Calculated properties

As measured, Cr2Nb (Fd-3m) has a formation enthalpy of -5 kcal/mol (298 K). With r2SCAN meta-GGA, we obtain for hexagonal Cr<sub>2</sub>Nb (P6<sub>3</sub>/mmc, No. 194) a formation energy from the elements of 0.17 eV/atom.

With r2SCAN meta-GGA, we obtain for orthorhombic SnMg<sub>2</sub>K<sub>4</sub>Si (Amm2, No. 38) a formation energy from the elements of -0.13 eV/atom.

Calculations on monoclinic Ca<sub>3</sub>Si<sub>8</sub>P<sub>14</sub> (P2<sub>1</sub>/c, No. 14) with HSE06 hybrid DFT yield a formation energy from the elements of -0.47 eV/atom.

With r2SCAN+rVV10, we obtain for C14H10O2N2Cl2 (P-1) a formation energy from the elements of -0.14 eV/atom.

With DFT (PBEsol), we obtain for Sc4AsTeSeS (No. 74) (Imma atomic arrangement with 50% mixed pairs) a formation energy from the elements of -1.59 eV/atom.

With SevenNet-0+D3(BJ) (machine-learned potential), we obtain for trigonal BiInCl<sub>6</sub> (P312, No. 149) a formation energy from the elements of -1.22 eV/atom.

With SevenNet-0 (machine-learned potential), we obtain for rhombohedral SnSc<sub>2</sub>MgO<sub>6</sub> (R3, No. 146) a formation energy from the elements of -2.82 eV/atom.

With r2SCAN+rVV10, we obtain for HfScB4 (P6/mmm) (1 + 1 superlattice) a formation energy from the elements of -1.02 eV/atom.